First-principles data

DFT (r2SCAN) predicts that SrMgZnSn2 (I-4m2) has an ωp of 2.65 eV, a square root of the mean-square Fermi velocity of 5.28 ×10⁵ m/s, a ρλ of 40.1 ×10⁻¹⁶ Ω m², a minimum plasma frequency of 2.51 eV, a plasma frequency along the direction where it is highest of 2.71 eV and a ρλ along the most favorable axis of 39.2 ×10⁻¹⁶ Ω m².
DFT (r2SCAN) predicts that ScCo4Ru (F-43m) has an ωp of 3.50 eV, a square root of the mean-square Fermi velocity of 3.31 ×10⁵ m/s, a ρλ of 14.9 ×10⁻¹⁶ Ω m² and a transport spin polarization Pt of 36 %.
r2SCAN+rVV10 predicts that ZnSiP (Cm) has an ωp of 0.70 eV, a square root of the mean-square Fermi velocity of 3.44 ×10⁵ m/s, a ρλ of 356 ×10⁻¹⁶ Ω m², a minimum plasma frequency of 0.47 eV, a plasma frequency along the direction where it is highest of 0.97 eV and a ρλ along the most favorable axis of 206 ×10⁻¹⁶ Ω m².
DFT (r2SCAN) predicts that PdPt9In2 (P4/mmm) has an ωp of 3.76 eV, a square root of the mean-square Fermi velocity of 2.91 ×10⁵ m/s, a ρλ of 11.2 ×10⁻¹⁶ Ω m², a minimum plasma frequency of 3.17 eV, a plasma frequency along the direction where it is highest of 4.02 eV and a ρλ along the most favorable axis of 10.0 ×10⁻¹⁶ Ω m².
DFT (r2SCAN) predicts that Ca6In2NF (Fm-3m) has an ωp of 3.71 eV, a square root of the mean-square Fermi velocity of 4.33 ×10⁵ m/s, a ρλ of 18.6 ×10⁻¹⁶ Ω m² and a transport spin polarization Pt of -19 %.
DFT (r2SCAN) predicts that ZrRh3Al2 (P4/mmm) has an ωp of 5.15 eV, a square root of the mean-square Fermi velocity of 6.03 ×10⁵ m/s, a ρλ of 12.5 ×10⁻¹⁶ Ω m², a minimum plasma frequency of 4.90 eV, a plasma frequency along the direction where it is highest of 5.61 eV and a ρλ along the most favorable axis of 11.1 ×10⁻¹⁶ Ω m².
DFT (r2SCAN) gives ScHf5Fe4 (P4/mmm) an ωp of 2.63 eV, a square root of the mean-square Fermi velocity of 3.57 ×10⁵ m/s, a ρλ of 28.9 ×10⁻¹⁶ Ω m², a minimum plasma frequency of 1.49 eV, a plasma frequency along the direction where it is highest of 3.04 eV and a ρλ along the most favorable axis of 21.9 ×10⁻¹⁶ Ω m².
DFT (r2SCAN) gives Ni3RhAs8 (P2/m) an ωp of 3.37 eV, a square root of the mean-square Fermi velocity of 5.44 ×10⁵ m/s, a ρλ of 24.6 ×10⁻¹⁶ Ω m², a minimum plasma frequency of 2.52 eV, a plasma frequency along the direction where it is highest of 4.26 eV and a ρλ along the most favorable axis of 15.4 ×10⁻¹⁶ Ω m².
DFT (r2SCAN) gives YPd2Zn (Pmmn) an ωp of 5.16 eV, a square root of the mean-square Fermi velocity of 7.12 ×10⁵ m/s, a ρλ of 13.6 ×10⁻¹⁶ Ω m², a minimum plasma frequency of 4.13 eV, a plasma frequency along the direction where it is highest of 6.12 eV and a ρλ along the most favorable axis of 10.4 ×10⁻¹⁶ Ω m².
DFT (r2SCAN) predicts that PrOs2B2 (Fddd) has an ωp of 2.83 eV, a square root of the mean-square Fermi velocity of 3.61 ×10⁵ m/s, a ρλ of 24.5 ×10⁻¹⁶ Ω m², a minimum plasma frequency of 2.00 eV, a plasma frequency along the direction where it is highest of 3.19 eV and a ρλ along the most favorable axis of 20.5 ×10⁻¹⁶ Ω m².
r2SCAN+rVV10 predicts that TlPdSe (C2/m) has an ωp of 1.66 eV, a square root of the mean-square Fermi velocity of 4.70 ×10⁵ m/s, a ρλ of 89.0 ×10⁻¹⁶ Ω m², a minimum plasma frequency of 0.86 eV, a plasma frequency along the direction where it is highest of 2.10 eV and a ρλ along the most favorable axis of 55.2 ×10⁻¹⁶ Ω m².
DFT (r2SCAN) gives HfPt8Cu2 (C2/m) an ωp of 2.89 eV, a square root of the mean-square Fermi velocity of 2.46 ×10⁵ m/s, a ρλ of 18.0 ×10⁻¹⁶ Ω m², a minimum plasma frequency of 2.69 eV, a plasma frequency along the direction where it is highest of 3.05 eV and a ρλ along the most favorable axis of 14.3 ×10⁻¹⁶ Ω m².